Simulation summary

Ca₃IrAl₃Ge₂ (space group P6̄2m) | r2SCAN | energy above the convex hull 75 meV/atom | cohesive energy per atom 4.25 eV atom⁻¹ | total DOS at the Fermi energy 0.70 per eV per atom | bare electronic specific heat coefficient γ 14.85 mJ/(mol K²) | mass density 4.94 g/cm³ | formation energy with SOC -0.700 eV atom⁻¹
Cs₃Cu₂CdCl₉ (space group P3̄m1) | r2SCAN+rVV10 | energy above the convex hull 31 meV/atom | cohesive energy per atom 3.16 eV atom⁻¹ | total DOS at the Fermi energy 0.05 per eV per atom | bare electronic specific heat coefficient γ 1.8 mJ/(mol K²) | mass density 4.23 g/cm³
SrLaAg₂ (space group Fm3̄m) | r2SCAN | energy above the convex hull 34 meV/atom | cohesive energy per atom 3.11 eV atom⁻¹ | total DOS at the Fermi energy 0.80 per eV per atom | bare electronic specific heat coefficient γ 7.52 mJ/(mol K²) | mass density 6.50 g/cm³
FePdAs6 (space group C2/m) | r2SCAN | energy above the convex hull 0.0 meV/atom | cohesive energy per atom 3.46 eV atom⁻¹ | total DOS at the Fermi energy 0.014 per eV per atom | bare electronic specific heat coefficient γ 0.24 mJ/(mol K²) | mass density 6.84 g/cm³
Ca₂Cu₄AlGe₃ (space group P4̄m2) | r2SCAN | energy above the convex hull 43 meV/atom | cohesive energy per atom 3.89 eV atom⁻¹ | total DOS at the Fermi energy 0.36 per eV per atom | bare electronic specific heat coefficient γ 8.4 mJ/(mol K²) | mass density 5.62 g/cm³
Pt₂Ga₃ (space group P3̄m1) | r2SCAN | energy above the convex hull 20 meV/atom | cohesive energy per atom 4.62 eV atom⁻¹ | total DOS at the Fermi energy 0.25 per eV per atom | bare electronic specific heat coefficient γ 2.95 mJ/(mol K²) | mass density 12.17 g/cm³ | formation energy with SOC -0.616 eV atom⁻¹
SrIn (space group Cmcm) | r2SCAN | energy above the convex hull 0.0 meV/atom | cohesive energy per atom 2.66 eV atom⁻¹ | total DOS at the Fermi energy 0.47 per eV per atom | bare electronic specific heat coefficient γ 2.22 mJ/(mol K²) | mass density 4.75 g/cm³
SrSc₂MgAu₄ (space group R3̄m) | r2SCAN | energy above the convex hull 70 meV/atom | cohesive energy per atom 3.90 eV atom⁻¹ | total DOS at the Fermi energy 0.60 per eV per atom | bare electronic specific heat coefficient γ 11.36 mJ/(mol K²) | mass density 9.39 g/cm³ | formation energy with SOC -0.771 eV atom⁻¹
K₃Cu₂HgCl₉ (space group C2/m) | r2SCAN+rVV10 | energy above the convex hull 45 meV/atom | cohesive energy per atom 2.96 eV atom⁻¹ | total DOS at the Fermi energy 0.16 per eV per atom | bare electronic specific heat coefficient γ 5.5 mJ/(mol K²) | mass density 3.55 g/cm³ | formation energy with SOC -1.391 eV atom⁻¹
Ca₂Pt₂Ag (space group Immm) | r2SCAN | energy above the convex hull 0.0 meV/atom | cohesive energy per atom 4.50 eV atom⁻¹ | total DOS at the Fermi energy 0.31 per eV per atom | bare electronic specific heat coefficient γ 3.65 mJ/(mol K²) | mass density 8.90 g/cm³ | formation energy with SOC -0.787 eV atom⁻¹
Au₅Zn₄ (space group Immm) | r2SCAN | energy above the convex hull 40 meV/atom | cohesive energy per atom 2.73 eV atom⁻¹ | total DOS at the Fermi energy 0.25 per eV per atom | bare electronic specific heat coefficient γ 5.22 mJ/(mol K²) | mass density 14.39 g/cm³ | formation energy with SOC -0.181 eV atom⁻¹
La₂Pd₃AuGa₄ (space group P4̄m2) | r2SCAN | energy above the convex hull 10 meV/atom | cohesive energy per atom 4.33 eV atom⁻¹ | total DOS at the Fermi energy 0.63 per eV per atom | bare electronic specific heat coefficient γ 14.8 mJ/(mol K²) | mass density 8.94 g/cm³ | formation energy with SOC -0.842 eV atom⁻¹